First-principles data

1. LaFe5P3 (space group Cmcm): r2SCAN site moments (La) -0.05 μB
2. BaLaPuO6 (space group P-31c): r2SCAN site moments (Pu) 1.16 μB, site moments (O) -0.06 μB
3. rhombohedral InZn2Ba4 (space group R-3m): r2SCAN site moments (Zn) 0.17 μB, site moments (In) -0.15 μB
4. orthorhombic CoYbO3: r²SCAN+U site moments (Yb) 0.94 μB